First-principles data

Crystal	Space group	Theory	Remark	Energy barrier for dissociating gaseous NH3 on the surface from a machine learning force field (MLFF), with structures optimised by the same model [eV]	NH3 dissociation barrier from the adsorbed state, with energies and relaxed structures from a machine-learned interatomic potential [eV]	NH3 dissociation TS energy from a machine-learning potential on structures it optimized [eV]	E_ads(dissociated NH3, adjacent fragments, MLIP//MLIP) [eV]
LaNiGa2(131) surface	Cmmm, orthorhombic	PET-MAD, on structures that it relaxed and DFT didn't	on (131), nearest to Ga and La	0.09	1.00	0.09	-0.68